At the r2SCAN level, Ag2 Cs3 F9 Y1 (P3̄m1, trigonal) shows an energy above hull of 11 meV/atom, a cohesive energy of 4.15 eV/atom, a states at Fermi level of 0.21 per eV per atom, an unenhanced Sommerfeld coefficient of 7.5 mJ/(mol K²) and a density of 5.17 g/cm³.